| formula | symmetry | method | result |
|---|---|---|---|
| Sc<sub>3</sub>B<sub>4</sub> | Immm | DFT-r2SCAN | plasma energy ħω_p 3.70 eV; root mean square (RMS) electron velocity on the Fermi surface 3.92 ×10⁵ m/s; product of electrical resistivity ρ and carrier mean free path λ 14.9 ×10⁻¹⁶ Ω m²; plasma frequency along the direction where it is lowest 2.90 eV; largest intraband plasma frequency 4.51 eV; best-axis ρλ 9.95 ×10⁻¹⁶ Ω m² |
| RuPd<sub>8</sub> | I4/mmm | DFT-r2SCAN | plasma energy ħω_p 5.65 eV; root mean square (RMS) electron velocity on the Fermi surface 4.50 ×10⁵ m/s; product of electrical resistivity ρ and carrier mean free path λ 9.23 ×10⁻¹⁶ Ω m²; plasma frequency along the direction where it is lowest 5.60 eV; largest intraband plasma frequency 5.75 eV; best-axis ρλ 8.76 ×10⁻¹⁶ Ω m² |
| Sc<sub>3</sub>PdPtIn<sub>3</sub> | P-6 | DFT-r2SCAN | plasma energy ħω_p 3.80 eV; root mean square (RMS) electron velocity on the Fermi surface 4.42 ×10⁵ m/s; product of electrical resistivity ρ and carrier mean free path λ 16.8 ×10⁻¹⁶ Ω m²; plasma frequency along the direction where it is lowest 2.92 eV; largest intraband plasma frequency 5.13 eV; best-axis ρλ 9.84 ×10⁻¹⁶ Ω m² |
| ZrTaRu<sub>2</sub>Si<sub>2</sub> | Pm | DFT-r2SCAN | plasma energy ħω_p 3.21 eV; root mean square (RMS) electron velocity on the Fermi surface 3.63 ×10⁵ m/s; product of electrical resistivity ρ and carrier mean free path λ 19.2 ×10⁻¹⁶ Ω m²; plasma frequency along the direction where it is lowest 1.64 eV; largest intraband plasma frequency 5.02 eV; best-axis ρλ 8.66 ×10⁻¹⁶ Ω m² |
| GdCu<sub>4</sub>Ag | F-43m | DFT-r2SCAN | plasma energy ħω_p 3.22 eV; root mean square (RMS) electron velocity on the Fermi surface 3.55 ×10⁵ m/s; product of electrical resistivity ρ and carrier mean free path λ 19.2 ×10⁻¹⁶ Ω m² |
| Rb<sub>4</sub>PdO<sub>4</sub> | C2/m | DFT-r2SCAN | plasma energy ħω_p 0.22 eV; root mean square (RMS) electron velocity on the Fermi surface 0.49 ×10⁵ m/s; product of electrical resistivity ρ and carrier mean free path λ 523 ×10⁻¹⁶ Ω m²; plasma frequency along the direction where it is lowest 0.11 eV; largest intraband plasma frequency 0.27 eV; best-axis ρλ 358 ×10⁻¹⁶ Ω m² |
| Mg<sub>13</sub>In<sub>16</sub> | I-43m | DFT-r2SCAN | plasma energy ħω_p 3.93 eV; root mean square (RMS) electron velocity on the Fermi surface 6.38 ×10⁵ m/s; product of electrical resistivity ρ and carrier mean free path λ 22.1 ×10⁻¹⁶ Ω m² |
| Y<sub>3</sub>ZnS<sub>2</sub> | Immm | DFT-r2SCAN | plasma energy ħω_p 3.20 eV; root mean square (RMS) electron velocity on the Fermi surface 4.49 ×10⁵ m/s; product of electrical resistivity ρ and carrier mean free path λ 22.7 ×10⁻¹⁶ Ω m²; plasma frequency along the direction where it is lowest 2.98 eV; largest intraband plasma frequency 3.48 eV; best-axis ρλ 19.8 ×10⁻¹⁶ Ω m² |
| UCoP<sub>2</sub> | P4/nmm | DFT-r2SCAN | plasma energy ħω_p 3.26 eV; root mean square (RMS) electron velocity on the Fermi surface 3.31 ×10⁵ m/s; product of electrical resistivity ρ and carrier mean free path λ 23.0 ×10⁻¹⁶ Ω m²; plasma frequency along the direction where it is lowest 1.29 eV; largest intraband plasma frequency 3.89 eV; best-axis ρλ 17.8 ×10⁻¹⁶ Ω m² |
| Y<sub>6</sub>AlTe<sub>5</sub> | C2/m | r²SCAN+rVV10 | plasma energy ħω_p 3.61 eV; root mean square (RMS) electron velocity on the Fermi surface 5.80 ×10⁵ m/s; product of electrical resistivity ρ and carrier mean free path λ 22.6 ×10⁻¹⁶ Ω m²; plasma frequency along the direction where it is lowest 3.44 eV; largest intraband plasma frequency 3.71 eV; best-axis ρλ 20.9 ×10⁻¹⁶ Ω m² |
| Ta<sub>3</sub>Ru<sub>5</sub> | Pbam | DFT-r2SCAN | plasma energy ħω_p 3.32 eV; root mean square (RMS) electron velocity on the Fermi surface 4.51 ×10⁵ m/s; product of electrical resistivity ρ and carrier mean free path λ 21.5 ×10⁻¹⁶ Ω m²; plasma frequency along the direction where it is lowest 2.59 eV; largest intraband plasma frequency 3.72 eV; best-axis ρλ 17.3 ×10⁻¹⁶ Ω m² |
| YCoGe2 | Immm | DFT-r2SCAN | plasma energy ħω_p 2.81 eV; root mean square (RMS) electron velocity on the Fermi surface 3.95 ×10⁵ m/s; product of electrical resistivity ρ and carrier mean free path λ 25.9 ×10⁻¹⁶ Ω m²; plasma frequency along the direction where it is lowest 1.57 eV; largest intraband plasma frequency 4.20 eV; best-axis ρλ 11.9 ×10⁻¹⁶ Ω m² |
| Y6Ir5Ag | Immm | DFT-r2SCAN | plasma energy ħω_p 4.17 eV; root mean square (RMS) electron velocity on the Fermi surface 5.73 ×10⁵ m/s; product of electrical resistivity ρ and carrier mean free path λ 17.1 ×10⁻¹⁶ Ω m²; plasma frequency along the direction where it is lowest 3.37 eV; largest intraband plasma frequency 4.65 eV; best-axis ρλ 14.2 ×10⁻¹⁶ Ω m² |
| Fe<sub>2</sub>Ni<sub>5</sub>Ir | Pbam | DFT-r2SCAN | plasma energy ħω_p 4.53 eV; root mean square (RMS) electron velocity on the Fermi surface 4.54 ×10⁵ m/s; product of electrical resistivity ρ and carrier mean free path λ 13.4 ×10⁻¹⁶ Ω m²; plasma frequency along the direction where it is lowest 4.25 eV; largest intraband plasma frequency 4.80 eV; best-axis ρλ 11.4 ×10⁻¹⁶ Ω m² |
| Sc<sub>2</sub>GaAl<sub>2</sub> | Amm2 | DFT-r2SCAN | plasma energy ħω_p 3.50 eV; root mean square (RMS) electron velocity on the Fermi surface 3.96 ×10⁵ m/s; product of electrical resistivity ρ and carrier mean free path λ 18.4 ×10⁻¹⁶ Ω m²; plasma frequency along the direction where it is lowest 2.80 eV; largest intraband plasma frequency 4.23 eV; best-axis ρλ 16.3 ×10⁻¹⁶ Ω m² |
| Ti<sub>6</sub>MoGa | P-6m2 | DFT-r2SCAN | plasma energy ħω_p 3.06 eV; root mean square (RMS) electron velocity on the Fermi surface 2.54 ×10⁵ m/s; product of electrical resistivity ρ and carrier mean free path λ 14.5 ×10⁻¹⁶ Ω m²; plasma frequency along the direction where it is lowest 2.47 eV; largest intraband plasma frequency 3.32 eV; best-axis ρλ 13.1 ×10⁻¹⁶ Ω m² |